Computed values

LaAgAs2 in Fmm2 by r2SCAN => unit cell volume (32 atoms) 729.9 Å³
TaLaO$_4$ in R$\bar{3}$m, #166 by PET-OMat-S+D3(BJ) (machine-learned potential) => unit cell volume (hexagonal axes) 222.1 Å³, number of atoms in the cell 18
Sc$_2$Ge$_2$Se$_3$S$_2$ in P$\bar{3}$m1, #164 by LDA => unit cell volume (9 atoms) 188.3 Å³
GeSe2 in P63mc by rVV10 (remark: doubtful: it relaxed to a cell whose proportions differ from the given one's by over 8%) => unit cell volume 139.4 Å³, number of formula units Z 2